According to r²SCAN+rVV10, LiTl5Sr9O12 (P31m) has a total magnetic moment per formula unit of 0.00 μB.
At the HSE level, calcium metavanadate (I4/mmm) shows a total magnetic moment per formula unit of 0.00 μB.